Calculated properties

Within r²SCAN, InNiO3 (R3c, #161) is found to have a total magnetic moment of 1.0 μB per formula unit.

LaRh2Ge2 (I4/mmm, #139) was studied in r²SCAN, where its magnetic moment equals 0.00 μB per formula unit.

Within r²SCAN, Tl13Sb5O2 (P-1, #2) is found to have a net magnetic moment per f.u. of 0.00 Bohr magnetons.

silicon dioxide (Cc, #9) was studied in r²SCAN, where its total magnetic moment equals 0.00 μB per formula unit.

Within revTPSS, CoIn3 (P42/mnm, #136) is found to have a magnetic moment of 0.00 μB per formula unit.

Ti6Co5Cu (Immm, #71) was studied in r²SCAN, where its total spin moment per formula unit equals 3.56 μB.

Within r²SCAN, PrIr2B2 (Fddd, #70) (remark: 4f moments left out) is found to have a magnetic moment per formula unit of 0.00 μB.

Li7ZnB2 (P-6, #174) was studied in PBE, where its net magnetic moment equals 0.00 μB per formula unit.

Within PBE, AgFeHf2O6 (R3, #146) (remark: another spin order may be lower) is found to have a magnetic moment per formula unit of 5.0 μB.

Within r²SCAN, Cr2TiNb16VO14 (P4/mmm, #123) (remark: the magnetic order is undecided) is found to have a magnetic moment per formula unit of 0.00 μB.

Within r²SCAN+SOC, FeIrPt6 (I4/mmm, #139) (remark: other calculations of this phase find no net moment) is found to have a net magnetic moment per f.u. of 4.76 Bohr magnetons.

Within r²SCAN, HfZr2VN4 (Pmmm, #47) (remark: another spin order may be lower) is found to have a magnetic moment per formula unit of 2.15 μB.

Ta3NbV4O20 (Pm, #6) was studied in r²SCAN, where its total spin moment equals 0.00 μB/formula unit.

Within r²SCANh, Zn12SnGe5O24 (P1, #1) is found to have a total spin moment per formula unit of 0.00 μB.

Li11Mn2Cl15 (Immm, #71) was studied in r²SCAN+U+rVV10, where its magnetic moment equals 0.00 μB/formula unit.

Within r²SCAN+rVV10, LiBaSb (P63/mmc, #194) is found to have a net moment per formula unit of 0.00 μB.